| compound | symmetry | theory | result |
|---|---|---|---|
| AuSbTe | C2/c | r2SCAN | unit cell volume 681.4 Å³; number of atoms in the cell 24 |
| Mn3Ga2Cr12Se24 | I-4m2 | r2SCAN | unit-cell volume (Z = 2) 1781 Å³ |
| Ag2NOF7 | P1 | r²SCAN+rVV10 | unit-cell volume 144.4 Å³; number of formula units Z 1 |
| CsCa2TaO5 | Immm | vdW-DF3-opt2 | conventional cell volume 270.0 Å³; number of atoms in the cell 18; volume per atom 15.00 Å³ |